Computed values

| Compound | Symmetry | Theory | Remark | Result |
|---|---|---|---|---|
| Ir(001)/PbF2(111) interface | - | r2SCAN+rVV10 with HSE06 band edges | - | electron barrier 3.00 eV |
| Zn2Te3I4 | P-3m1 | r2SCAN+D4 | - | density 5.63 g/cm³; energy above competing phases 116 meV/atom |
| Hf2NiAs2 | P6_3/mmc | DFT (r2SCAN) | - | permittivity at 633 nm (ε1) 3.8; permittivity at 633 nm (ε2) 24 |
| Hf2SnS2Se4 | P3m1 | r2SCAN+D3(BJ) | - | volume 24 Å³ per atom |
| C8H18Br4Si2 | P-1 | hybrid DFT (HSE06) | - | theoretical least direct gap 5.00 eV; theoretical band gap with spin-orbit coupling 4.96 eV |
| TmNi2B2C | I4/mmm | DFT-PBEsol | 4f moments left out | net magnetic moment 0.0 μB per atom |
| In2S3 | Pbam | r2SCAN+rVV10 | - | mean Bader charge (In) 1.36 e; mean Bader charge (S) -0.91 e |
| Y3Mg3RhAl2 | P-62m | DFT (r2SCAN) | - | resistivity times mean free path along worst axis 19.6 ×10⁻¹⁶ Ω m² |